Calculated properties

| crystal | space group | theory | result |
|---|---|---|---|
| MgZr4Cu | P4/mmm | r2SCAN | quadrupole coupling size (Cu) 17.9 MHz; highest NQR line (Cu) 8.96 MHz |
| orthorhombic AlAs2RbZn | Cmme | r²SCAN+rVV10 | quadrupole coupling size (Zn) 53.3 MHz; highest NQR line (Zn) 16.0 MHz; field gradient Vzz (Al) 0.74 ×10²¹ V/m²; field gradient's asymmetry (Al) 0.55; quadrupole coupling size (Al) 2.64 MHz; highest NQR line (Al) 0.751 MHz |